Calculated properties

PBEsol with the coupling to phonons predicts that Ca3LaIn4 (space group #166) has a Sommerfeld coefficient γ of 16.88 mJ/(mol K²).

PBEsol with the coupling to phonons gives HfTi3N4 (space group #221) a Sommerfeld coefficient γ of 13.51 mJ/(mol K²).